{"formula": "TiNiPd6Te", "sg": "I4/mmm", "xc": "r²SCAN", "unit-cell volume (36 atoms) [Å³]": 561.2, "volume per atom [Å³]": 15.59}
{"formula": "gadolinium bromotungstate (GdWO4Br)", "sg": "P-1", "xc": "r2SCAN+U", "unit cell volume (28 atoms) [Å³]": 512.7, "volume per atom [Å³]": 18.31}
{"formula": "SrMgAu2Sn", "sg": "I-4m2", "xc": "SevenNet-0 (machine-learned potential)", "cell volume V [Å³]": 248.9, "number of atoms in the cell": 10}
{"formula": "PbCd3Se2S2", "sg": "C2", "xc": "GGA-PBEsol", "unit-cell volume [Å³]": 450.9, "number of atoms in the cell": 16}
{"formula": "Ca3LaRh4Sn8", "sg": "Cm", "xc": "r²SCAN", "volume of the unit cell (32 atoms) [Å³]": 723.9, "volume per atom [Å³]": 22.62}
{"formula": "BiAs3Te3", "sg": "Cm", "xc": "SG4", "cell volume (14 atoms) [Å³]": 371.7}
{"formula": "MoRu3Co2", "sg": "P-6m2", "xc": "mBEEF", "remark": "doubtful", "cell volume [Å³]": 77.25, "number of formula units Z": 1, "volume per atom [Å³]": 12.87}
{"formula": "Ti6Ga2N", "sg": "P4/mmm", "xc": "r²SCAN", "unit-cell volume [Å³]": 133.6, "number of atoms in the cell": 9, "volume per atom [Å³]": 14.84}
{"formula": "ZrMoN2", "sg": "P-6", "xc": "r2SCAN-L", "cell volume V [Å³]": 141.9, "number of formula units Z": 3, "volume per atom [Å³]": 11.83}
{"formula": "LuSc3Mo4C8", "sg": "P3m1", "xc": "r²SCAN", "unit cell volume (16 atoms) [Å³]": 180.3, "volume per atom [Å³]": 11.27}
{"formula": "Ga2AlN2As", "sg": "P3m1", "xc": "GGA-PBE", "unit cell volume [Å³]": 178.5, "number of formula units Z": 2, "volume per atom [Å³]": 14.87}
{"formula": "B1 hafnium nitride", "xc": "r²SCAN", "unit-cell volume [Å³]": 92.96, "number of formula units Z": 4}
{"formula": "Ca3RhCu", "sg": "P21/m", "xc": "GGA-PBEsol", "unit cell volume [Å³]": 236.8, "number of formula units Z": 2}
{"formula": "YSbO4", "sg": "P21/c", "xc": "r2SCAN+D3(BJ)", "cell volume (Z = 2) [Å³]": 154.9}
{"formula": "In8C", "sg": "Fm-3m", "xc": "r²SCAN", "unit cell volume [Å³]": 872.3, "number of atoms in the cell": 36}
{"formula": "Mo2Re2S5Se3", "sg": "Pm", "xc": "rVV10", "conventional cell volume [Å³]": 232.7, "number of formula units Z": 1}